SrYbAl3O7 (Cmm2) by r2SCAN meta-GGA => electrons per atom (filled shells, O 2p) 5.2, band centre from the valence band top (filled shells, O 2p) -1.98 eV
PaNF (R-3m) by r2SCAN meta-GGA => electrons per atom (filled shells, F 2p) 5.4, band centre from the valence band top (filled shells, F 2p) -7.89 eV